When orthorhombic In2Ga3AlAs6 (space group C222, #21) (+1.5% biaxial strain in the (001) plane) is calculated with DFT-HSE06, the longest distance from Al to its first shell of neighbours is 2.477 Å and the strain normal to the (001) plane is -1.434 %.